Simulation summary

With DFT (r2SCAN), we obtain for ZrNb2C2 [Immm, no. 71] a density of states within about 0.2 eV of the Fermi energy of 0.298 states/eV per atom. With AM05, we obtain for LaLuS2 [R3m, no. 160] a density of states within about 0.2 eV of the Fermi energy of 0.299 states/eV per atom. Calculations on BaPt4Cd [F-43m] (-2% biaxial strain in the (001) plane) with DFT (PBEsol) yield a density of states within about 0.2 eV of the Fermi energy of 0.728 states/eV per atom, a strain energy per atom of 10.04 meV per atom and an average in-plane stress (tensile positive) of -4.415 GPa. Calculations on PtNO2F6 [Cmmm] (at 2 GPa) with r2SCAN+D3(BJ) yield a density of states within about 0.2 eV of the Fermi energy of 0.529 states/eV per atom, a spin polarisation in the vicinity of the Fermi level of -93.87 % and a highest spin magnetic moment among all atomic sites of 0.470 Bohr magnetons. Calculations on TaVW2 [Imm2] with DFT (PBEsol) yield a density of states within about 0.2 eV of the Fermi energy of 0.770 states/eV per atom, a Fermi-surface average of vF of 5.011 10⁵ m/s, a Hill shear modulus of 87.60 GPa, a polycrystalline Young's modulus (Hill) of 236.0 GPa, an intraband plasma frequency ωp (isotropic average) of 6.635 eV and a ρ × λ (directional average) of 7.320 10⁻¹⁶ Ω m². Calculations on La2CuSi [Amm2, no. 38] with N12 yield a density of states within about 0.2 eV of the Fermi energy of 1.093 states/eV per atom and a Fermi-surface average of vF of 2.019 10⁵ m/s. Calculations on Ta5V [P4/mmm, no. 123] with DFT (PBEsol) yield a density of states within about 0.2 eV of the Fermi energy of 1.431 states/eV per atom. Calculations on a film, in (0001) orientation, of Mg2CuAl (slab thickness of about 13 Å, indexed in the ordered cell, Mg atoms nearest the surface replaced with Cd) with vdW-DF3-opt2 yield a density of states within about 0.2 eV of the Fermi energy of 0.383 states/eV per atom.